{"formula": "AuF2Na", "sg": "R-3m", "xc": "r2SCAN", "Fröhlich αe": 1.24, "Eb of the large electron polaron [meV]": 58.3, "Fröhlich polaron coupling constant αh of valence-band holes": 1.78, "large hole polaron binding energy [meV]": 88.5, "average LO phonon energy [meV]": 47, "ε∞ (polaron model input)": 3.85}
{"formula": "MgB2C2", "sg": "Pnnm", "xc": "r2SCAN", "Fröhlich αe": 0.60, "Eb of the large electron polaron [meV]": 46.2, "Fröhlich polaron coupling constant αh of valence-band holes": 0.65, "large hole polaron binding energy [meV]": 50.3, "average LO phonon energy [meV]": 77, "ε∞ (polaron model input)": 7.71}
{"formula": "Mg3O6Te", "sg": "R3", "xc": "r2SCAN", "Fröhlich αe": 1.79, "Eb of the large electron polaron [meV]": 147.6, "average LO phonon energy [meV]": 80, "ε∞ (polaron model input)": 3.23, "total (electronic + ionic) dielectric constant used for polaron modeling": 9.0}
{"formula": "NaAgF2", "sg": "R-3m", "xc": "r2SCAN", "Fröhlich αe": 2.82, "Eb of the large electron polaron [meV]": 102.0, "average LO phonon energy [meV]": 36, "ε∞ (polaron model input)": 3.00, "total (electronic + ionic) dielectric constant used for polaron modeling": 5.0}
{"formula": "rhombohedral CsF3Pb", "xc": "r2SCAN", "Fröhlich αe": 5.53, "Fröhlich polaron coupling constant αh of valence-band holes": 4.48, "large hole polaron binding energy [meV]": 187.3, "average LO phonon energy [meV]": 39, "ε∞ (polaron model input)": 2.79, "total (electronic + ionic) dielectric constant used for polaron modeling": 13.6}
{"formula": "F4NaTl", "sg": "I4_1/amd", "xc": "r2SCAN", "Fröhlich αe": 2.97, "Eb of the large electron polaron [meV]": 143.8, "average LO phonon energy [meV]": 47, "ε∞ (polaron model input)": 2.73, "total (electronic + ionic) dielectric constant used for polaron modeling": 8.3}
{"formula": "P3Rb2", "sg": "Fmmm", "xc": "r2SCAN+rVV10", "Fröhlich αe": 1.87, "Eb of the large electron polaron [meV]": 33.9, "Fröhlich polaron coupling constant αh of valence-band holes": 2.07, "large hole polaron binding energy [meV]": 37.4, "average LO phonon energy [meV]": 18, "total (electronic + ionic) dielectric constant used for polaron modeling": 6.9}
{"formula": "BiNbO4", "sg": "C2/c", "xc": "r2SCAN", "Fröhlich αe": 3.04, "Eb of the large electron polaron [meV]": 188.0, "Fröhlich polaron coupling constant αh of valence-band holes": 2.27, "large hole polaron binding energy [meV]": 139.4, "ε∞ (polaron model input)": 6.15, "total (electronic + ionic) dielectric constant used for polaron modeling": 59.9}